First-principles data

Co2Ni (space group Immm)
functional: r²SCAN
mass density: 9.19 g/cm^3
E_coh per atom: 4.68 eV atom⁻¹
DOS at the Fermi level: 1.058 per eV per atom

BaY2Te4 (space group Pnma)
functional: r2SCAN+rVV10
electron Fröhlich coupling constant α: 1.20
Eb of the large electron polaron: 25.7 meV
Fröhlich hole–LO-phonon coupling constant α: 1.38
hole Fröhlich polaron binding energy E_pol: 30.5 meV
mode-averaged longitudinal polar-optical phonon energy: 21 meV
ε_static (polaron model input): 15.1

Co2RhSn (space group F-43m)
functional: r²SCAN
E_f: 0.0 eV atom⁻¹

monoclinic AgCdGaTe3 (space group Cm, #8)
functional: r2SCAN with spin-orbit coupling
r2SCAN+SOC band gap: 0.30 eV

tetragonal Sr6In4Pb (space group P4/mmm, #123)
functional: r²SCAN
net spin moment: 0.0 Bohr magnetons per atom

cubic magnesium silver antimonide (MgAgSb) (space group F-43m, #216)
functional: LDA
density of states within about 0.2 eV of the Fermi energy: 0.158 states/eV per atom
mean Fermi velocity ⟨vF⟩: 7.249 10⁵ m/s

cubic AuZnAl (space group F-43m, #216)
functional: r²SCAN
energy width ΔE of the transparent range above the lowest plasmon resonance: 0.00 eV
bandwidth of hyperbolic dispersion: 0.00 eV
CIELAB chroma C*ab: 25
L*: 94
a* (+ red, − green): -7
b* color value (+ yellow, − blue): 24

CeIrAl (space group Pnma)
functional: r²SCAN
max. atomic moment: 0.56 Bohr magnetons
Js: 0.07 T
unsigned degree of spin polarisation at EF: 57 %

cotunnite (plumbous chloride)
functional: DD-r2SCANH with spin-orbit coupling
difference between the lowest direct and fundamental band gaps (E_dir − Eg) in DD-r2SCANH: 0.17 eV

monoclinic Fe5Co2Ni3 (space group P2/m, #10), under uniaxial strain of -1% in the [010] direction
functional: PBE
net spin moment: 1.7 Bohr magnetons per atom

orthorhombic Ca3In2P4 (space group Pnnm, #58)
functional: r²SCAN
mass density: 3.64 g/cm^3
E_hull (compound itself excluded from the hull): -11 meV/atom
E_coh per atom: 3.75 eV atom⁻¹

orthorhombic InAlP2 (space group Pmc21, #26), (010) slab, thickness t = 6.9 Å
functional: HSE06@PBE
remark: doubtful: the step to a band edge, which was taken from another method's bands, may not hold here
calculated Eg^dir: 2.614 eV
expt.: Al0.5In0.5P (alloy, F-43m): smallest direct gap 2.61 eV (film, 6e+17 carriers per cm³, p-type cladding layer in laser structure, photoreflectance)

low-temperature LaIr2Si2
functional: PBE
mass density: 10.82 g/cm^3
E_coh per atom: 6.64 eV atom⁻¹
DOS at the Fermi level: 0.40 per eV per atom

monoclinic Mg6As2BiSb (space group C2, #5)
functional: PBE
calculated maximum gap around the Fermi energy: 0.550 eV
calculated HOMO-LUMO gap: 0.550 eV

tetragonal Ta3Ru2Al (space group P4/mmm, #123)
functional: PBEsol
minimum optical phonon frequency ω_min at the Γ point (imaginary modes negative): 72.67 cm-1
e-ph resistivity at 300 K (I ∥ ab): 35.60 μΩ-cm
c-axis resistivity due to electron-phonon scattering at 300 K: 129.1 μΩ-cm
λ: 0.710
electron MFP at 300 K: 4.190 nm

trigonal PbCdSe2 (space group P3m1, #156), at 2 GPa
functional: LAK
remark: doubtful
hole conductivity effective mass (directional harmonic mean): 0.600 m_e